Calculated properties

When Zr<sub>2</sub>P<sub>3</sub>O<sub>12</sub> in R-3c is calculated with r²SCAN, the μ<sub>0M</sub> is 0.044 T and the degree of spin polarisation at the Fermi energy is -96 %.

We ran r2SCAN+rVV10 on Au<sub>5</sub>PdBa<sub>12</sub> in C2/m and found that its μ<sub>0M</sub> is 0.015 T and its degree of spin polarisation at the Fermi energy is 15 %.

We ran r2SCAN+U on K2TiF5 in Pnma and found that its μ<sub>0M</sub> is 0.096 T.

When CrPuO<sub>6</sub>H<sub>2</sub> in P-1 is calculated with r²SCAN, the μ<sub>0M</sub> is 0.45 T.

When PaCo<sub>3</sub>O<sub>6</sub> in P-1 is calculated with r2SCAN+U, the μ<sub>0M</sub> is 0.30 T.

When BaMnS<sub>2</sub>O<sub>8</sub> in R-3 is calculated with r2SCAN+U, the μ<sub>0M</sub> is 0.37 T.

When FeCo7 in Fmmm is calculated with r²SCAN, the μ<sub>0M</sub> is 2.07 T and the degree of spin polarisation at the Fermi energy is -57 %.

We ran r²SCAN on ThFe5 in P6/mmm and found that its μ<sub>0M</sub> is 1.47 T and its degree of spin polarisation at the Fermi energy is -59 %.

When Pu2O2S in P63/mmc is calculated with r²SCAN, the μ<sub>0M</sub> is 0.65 T and the degree of spin polarisation at the Fermi energy is 41 %.

We ran r²SCAN on double perovskite IrMgEu<sub>2</sub>O<sub>6</sub> and found that its μ<sub>0M</sub> is 1.08 T and its degree of spin polarisation at the Fermi energy is 100 %.

When WSrLiF<sub>8</sub> in I-4 is calculated with r2SCAN+U, the μ<sub>0M</sub> is 0.081 T.

When Y<sub>4</sub>GeAs<sub>2</sub> in I-42d is calculated with r²SCAN, the μ<sub>0M</sub> is 0.13 T and the degree of spin polarisation at the Fermi energy is 48 %.

We ran r²SCAN on GdNa<sub>2</sub>Cl<sub>5</sub> in Pnma and found that its μ<sub>0M</sub> is 0.43 T.

When SnAg<sub>3</sub>I<sub>2</sub>F<sub>6</sub> in C2/m is calculated with r²SCAN, the μ<sub>0M</sub> is 0.029 T and the degree of spin polarisation at the Fermi energy is -45 %.

We ran r²SCAN on NiPd6Cu in C2/m and found that its μ<sub>0M</sub> is 0.26 T and its degree of spin polarisation at the Fermi energy is -62 %.

When NpCa<sub>2</sub>LiSe<sub>4</sub> in P2/m is calculated with r2SCAN+rVV10, the μ<sub>0M</sub> is 0.23 T.

When CuTi<sub>4</sub>Ge<sub>3</sub> in I4/mcm is calculated with r²SCAN, the μ<sub>0M</sub> is 0.17 T and the degree of spin polarisation at the Fermi energy is -13 %.

We ran r²SCAN on cobalt (Co) in Fm-3m and found that its μ<sub>0M</sub> is 1.98 T and its degree of spin polarisation at the Fermi energy is -59 %. As measured, it has a saturation magnetisation of 1.759 T (γ).

We ran r²SCAN on RhCaSb<sub>2</sub> in P4/nmm and found that its μ<sub>0M</sub> is 0.034 T and its degree of spin polarisation at the Fermi energy is 21 %.

We ran r²SCAN on CuFe<sub>3</sub>Zr<sub>3</sub>Ge<sub>2</sub> in P-62m and found that its μ<sub>0M</sub> is 0.58 T and its degree of spin polarisation at the Fermi energy is 8 %.

We ran r2SCAN+rVV10 on C<sub>16</sub>H<sub>20</sub>Cl<sub>2</sub>CuN<sub>4</sub>O<sub>10</sub> in P-1 and found that its μ<sub>0M</sub> is 0.024 T.

When Pt<sub>3</sub>FeTi in C2/c is calculated with r²SCAN, the μ<sub>0M</sub> is 0.53 T and the degree of spin polarisation at the Fermi energy is -21 %.

We ran r²SCAN on FeCoPt in P63/mmc and found that its μ<sub>0M</sub> is 1.56 T and its degree of spin polarisation at the Fermi energy is 3 %.

We ran r2SCAN+U on AmFe<sub>2</sub>SrO<sub>6</sub> in Pmn2<sub>1</sub> and found that its μ<sub>0M</sub> is 0.49 T.